DFT results

crystal, symmetry, system, functional, remark, result, measured
RaTi₂O₅, Pnma, (001)-oriented surface, r²SCAN, -, surface ionization energy 5.87 eV, -
Y₃HfBi₅, P6₃/mcm, -, r2SCAN+rVV10, -, states at the Fermi level per eV per atom of its element (Y 4d) 0.33; states at the Fermi level per eV per atom of its element (Hf 5d) 0.46; states at the Fermi level per eV per atom of its element (Bi 6s) 0.010; states at the Fermi level per eV per atom of its element (Bi 6p) 0.35, -
MoS2 on MgAl2S4, -, -, HSE06 with r2SCAN's spin-orbit shift, -, calculated lower sheet's gap 3.018 eV; calculated upper sheet's gap 2.074 eV, -
LiFeF4, Cmmm, -0.8% uniaxial strain along [100], HSE, -, calculated band gap 4.55 eV, -
ordered Ba₁.₅Sr₀.₅Sn, Ibam, holes, r2SCAN with spin–orbit coupling, "The undoped crystal's own electrons and holes change the coefficient by 10 μV/K or more up to 10¹⁸ per cm³ at 300 K, up to 10¹⁹ at 600 K and up to 10²⁰ at 900 K, and the second set's often at heavier doping and lower temperature too. Those values hang on the gap, and on giving electrons and holes the same relaxation time. r2SCAN usually makes a gap too narrow", highest power factor over relaxation time (300 K) 4.2 ×10¹⁰ W/(m K² s); highest power factor over relaxation time (600 K) 13 ×10¹⁰ W/(m K² s); highest power factor over relaxation time (900 K) 21 ×10¹⁰ W/(m K² s), -
AlPO4, I-4, -, r²SCAN, -, bulk modulus 24 GPa, "AlPO4 (berlinite, P3121): bulk modulus = 29.3 GPa (298 K, adiabatic, constant electric field)"
V₃MnGa, C2/m, -, r²SCAN, -, plasma frequency 1.01 eV; rms Fermi velocity 1.26 ×10⁵ m/s; resistivity times mean free path 65.3 ×10⁻¹⁶ Ω m²; lowest plasma frequency 0.75 eV; highest plasma frequency 1.22 eV; resistivity times mean free path along best axis 47.0 ×10⁻¹⁶ Ω m², -
Sc4Co2Ag, R-3m, -, r²SCAN, -, volume 18.4 Å³/atom, -
Ti₂Cd, I4/mmm, -, r²SCAN, -, states at the Fermi level 0.56 per eV per atom, -
P63mc AlN(10-10) on Pmn21 Cu2CdSiS4(110), -, -, r2SCAN+rVV10 with HSE06 band edges, -, valence offset (film less substrate) -1.82 eV; conduction offset (film less substrate) 1.46 eV, -
WV₂C₂Si, P6₃/mmc, -, GGA-PBEsol, without LO-TO splitting, highest zone-center phonon frequency 694 cm-1, -
NaMn₅Br₁₂, C2/m, -, r2SCAN+U+rVV10, -, formation energy -1.23 eV/atom, -
V₂PdPt, P4/mmm, -, r²SCAN, -, net magnetic moment 0.00 μB/atom, -
Ag2TeS3, Cc, "temperature: 600, bands: hse06, doping: 19", r2SCAN's bands fitted to HSE06's (with spin-orbit coupling), -, "band gap of the bands used, in HSE06 with spin-orbit coupling, negative for an overlap 1.93 eV", -
SnC, P63mc, -, HSE, -, calculated band gap 1.70 eV, -
V₂SiAs₂S₂, P-6m2, -, r²SCAN, -, volume 17.7 Å³/atom, -
rock-salt ThGe (100)/orthorhombic NiSi (111), -, -, r2SCAN+rVV10, -, work of separation 2.76 J/m²; shortest distance across 2.32 Å; contact potential -0.587 eV, -
Ca₂Hf₃O₈, C2/m, +0.75% shear deformation between [100] and [010], r2SCAN+D3(BJ), -, calculated band gap 4.73 eV, -
AcCd₂BiO₆, R3, -, GGA-PBEsol, -, volume 15.2 Å³/atom, -
CaAgAlF₆, P-31c, -, r²SCAN, -, field gradient Vzz (Ag) 2.35 ×10²¹ V/m²; field gradient's asymmetry (Ag) 0.00; field gradient Vzz (Ca) 3.66 ×10²¹ V/m²; field gradient's asymmetry (Ca) 0.00; quadrupole coupling size (Ca) 3.61 MHz; highest NQR line (Ca) 0.774 MHz, -
BaCoInO₄, P2₁, -, r2SCAN+U, -, net magnetic moment 0.00 μB/atom, -
ZrNb₂Sb, Cmcm, -, r²SCAN, -, bulk modulus 145 GPa, -
Li₂CuZn₂, R-3m, -, r²SCAN, -, formation energy -0.17 eV/atom, -
Cd₄OF₆, P4₂/nmc, at T = 300 K, r²SCAN, -, median free path (heat carriers) 29 nm; median speed (heat carriers) 2.2 km/s; median lifetime (heat carriers) 11 ps, -